Simulation summary

formula; symmetry; case; method; remark; result; measured
tetragonal zinc telluride (ZnTe); P4₂/mnm, tetragonal; -; HSE06 hybrid DFT; -; computed energy band gap 2.41 eV; ZnTe (F-43m): band gap = 2.26 eV (bulk)
tetragonal rubidium barium chromium chloride (RbBa₂Cr₂Cl₁₁); I4/mmm, tetragonal; -; r²SCAN+U+rVV10; -; "hull distance 23 meV per atom; volumetric mass density 3.21 g/cm3"; -
tetragonal NbMn₄Ni₁₅ intermetallic; P4/mmm, tetragonal; -; r2SCAN meta-GGA; -; "distance between the nearest manganese and nickel atoms 2.49 angstrom; nearest-neighbour Ni–Ni distance 2.50 angstrom; distance between the nearest niobium and nickel atoms 2.53 angstrom"; -
hexagonal magnesium cobalt phosphide (MgCo₆P₄); P-6m2, hexagonal; -; r²SCAN + spin-orbit coupling; -; μ₀M_spin 0.19 T; -
triclinic C₂₀H₁₄SSe; P-1, triclinic; -; r²SCAN+rVV10; -; "[101] hole mass 3.2 m₀; hole effective mass at 14° from the normal to the ac plane 17 m₀"; -
In7P2As2Sb3; R3m; +2.4% uniaxial strain along [0001]; r2SCAN meta-GGA; -; "total energy per atom referenced to zero strain 4.708 meV per atom; σ (uniaxial, tension positive) 2.066 GPa"; -
orthorhombic MgFeSb₄O₁₂; Cmmm, orthorhombic; -; r²SCANh; -; r²SCANh bandgap E_g 0.09 eV; -
monoclinic C₈H₁₀N₈O₄Zn₂; C2/c, monoclinic; -; r²SCAN+rVV10; -; "hull distance 129 meV per atom; cohesive energy (E_coh) 4.72 eV/atom; volumetric mass density 1.75 g/cm3"; -
Mg4Cd4S7Se; P3m1; on the lattice of Mg4Zn4S7Se; TASK; -; computed minimum vertical band gap 3.679 eV; -
Y4NiPt3; Pmm2; -; r2SCAN meta-GGA; -; ρ × λ (worst axis) 27.6 ×10⁻¹⁶ Ω m²; -
monoclinic rubidium protactinium vanadium telluride (Rb₃PaV₂Te₆); C2/m, monoclinic; -; r²SCAN+rVV10; -; average volume per atom 33.1 A^3/atom; -
rhombohedral Al₆N₅Sb; R3, rhombohedral; -; DFT (PBEsol); without LO-TO splitting; highest Γ-point phonon frequency 678 cm-1; -
tetragonal MoZn₂Al intermetallic; P4/mmm, tetragonal; -; r2SCAN meta-GGA; -; "interband part of Im ε(ω) at a photon energy of 0.5 eV 26; interband part of Im ε(ω) at a photon energy of 0.75 eV 36; interband part of Im ε(ω) at a photon energy of 1 eV 19; interband part of Im ε(ω) at a photon energy of 1.25 eV 13; interband part of Im ε(ω) at a photon energy of 1.5 eV 12; interband part of Im ε(ω) at a photon energy of 2 eV 12"; -
MgAg6In; P4/mmm; -; r2SCAN meta-GGA; -; "interband part of Im ε(ω) at a photon energy of 3 eV 7.2; interband part of Im ε(ω) at a photon energy of 5 eV 3.1"; -
cubic Sc₄GeAs₃; Pm-3m, cubic; -; r2SCAN meta-GGA; -; formation energy from the elements -1.35 eV/atom; -
PtF4; P2/c; -; r²SCAN+rVV10; -; c_V(298 K) 0.364 kJ/(kg K); -
rhombohedral barium silver tungsten telluride (Ba₂Ag₂WTe₅); R-3m, rhombohedral; -; r2SCAN meta-GGA; the magnetic order is undecided; "largest local moment 2.19 Bohr magnetons; magnetization 0.00 T; modulus of the electron spin polarization P(E_F) 0.00 %; ferromagnetic stabilization energy relative to the lowest competing magnetic order -1 meV per magnetic atom"; -
monoclinic yttrium aluminum germanide (Y₂Al₃Ge₂); C2/m, monoclinic; -; r2SCAN meta-GGA; -; "optical reflectivity R at 450 nm 60 %; optical reflectivity R at 550 nm 57 %; optical reflectivity R at 633 nm 57 %; optical reflectivity R at 650 nm 57 %"; -
Cs2NaIrF6; Fm-3m; 193Ir Mössbauer spectrum; r2SCAN meta-GGA; -; "isomer shift at Ir nuclei with respect to a metallic Ir absorber -3.11 mm/s; quadrupole splitting ΔE_Q of Ir 0.00 mm/s"; -
tetragonal yttrium palladium germanide (YPd₂Ge₂); P4/nmm, tetragonal; -; r2SCAN meta-GGA; -; "principal component of the electric field gradient at the yttrium site 2.40 ×10²¹ V/m²; η_Q(Y) 0.00"; -
4H-SiC; P6₃mc, hexagonal; -; HSE06 hybrid DFT; -; formation energy from the elements -0.28 eV/atom; formation enthalpy = -66.6 kJ/mol (4H)
3R-CuAlO₂; -; Be substitutional on Al (Be_Al), 1-in-7 replacement; OFR2; -; "net spin magnetic moment per cell 1 Bohr magnetons; largest local magnetic moment (spin contribution) 0.128 Bohr magnetons"; -
monoclinic Cu₂ZnSnSe₃Te; Cm, monoclinic; ε_biax = +2.4% in the (001) plane, all other strains zero; HSEsol+SOC; doubtful; computed energy band gap 0.22 eV; -
monazite-type LaAsO4; P21/c; (010) surface, ending in half a plane of O over O; r2SCAN meta-GGA; -; "E_SS − E_V (filled surface states) 0.20 eV; azimuthally averaged tensile surface stress 1.5 N/m"; -
orthorhombic potassium cerium sulfide (K₂Ce₂S₅); Cmce, orthorhombic; -; r2SCAN meta-GGA; -; "TDDFT absorption depth at 30.4 nm 50.5 nm; TDDFT absorption depth at 58.4 nm 12.4 nm; TDDFT reflectance at 30.4 nm 0.83 %; TDDFT reflectance at 58.4 nm 4.9 %"; -
tetragonal NdCdAsO; P4/nmm, tetragonal; -; a thermal average over PBEsol's bands (fitted to HSE06's); -; n-type conductivity effective mass from HSE06 bands 0.260 m₀; -
Fe₀.₈₁B₀.₁₂P₀.₀₇ glass; -; -; r2SCAN meta-GGA; a learned potential made the glass; "gravimetric density 7.279 g/cm3; mean coordination 12.18; average bond length 2.510 angstrom; formation energy per atom (E_form) -0.006 eV/atom"; -
orthorhombic zinc beryllium telluride (ZnBeTe₂); Pmn2₁, orthorhombic; -; r²SCAN+rVV10; without LO-TO splitting; highest Γ-point phonon frequency 456 cm-1; -
monoclinic strontium tantalum fluoride (SrTaF₇); P2₁/m, monoclinic; F vacancy (V_F), at (0.65, 0.25, 0.05) on a 2e lattice site; r²SCAN with HSE06 band edges; further charges may be stable; "unpaired electron number in the q = +1 state 0.00; unpaired electron number in the q = 0 state 1"; -
monoclinic Ni₃Pd₄ intermetallic; C2/m, monoclinic; -; r2SCAN meta-GGA; -; "Ni 3d electron count per atom (filled states) 8.7; E_F-referenced center of mass of the occupied Ni 3d partial DOS -2.04 eV; Pd 4d electron count per atom (filled states) 9.3; E_F-referenced center of mass of the occupied Pd 4d partial DOS -3.05 eV"; -
monoclinic BaAg₂GeSeS₃; Cm, monoclinic; hole transport; r²SCAN + spin-orbit coupling; The undoped crystal's own electrons and holes change the coefficient by 10 μV/K or more up to 10¹⁸ per cm³ at 900 K, and the second set's often at heavier doping and lower temperature too. Those values hang on the gap, and on giving electrons and holes the same relaxation time. r2SCAN usually makes a gap too narrow. HSE06 gives these bands a gap of 1.44 eV; "Seebeck coefficient α for a doping density of 1e+18/cm³ at room temperature 414 μV K⁻¹; Seebeck coefficient α for a doping density of 1e+19/cm³ at room temperature 223 μV K⁻¹; Seebeck coefficient α for a doping density of 1e+20/cm³ at room temperature 75 μV K⁻¹; Seebeck coefficient α for a doping density of 1e+21/cm³ at room temperature 34 μV K⁻¹"; -
monoclinic Ca₂ZnAsN; P2₁/m, monoclinic; -; r2SCAN meta-GGA; -; c_V(298 K) 0.475 kJ/(kg K); -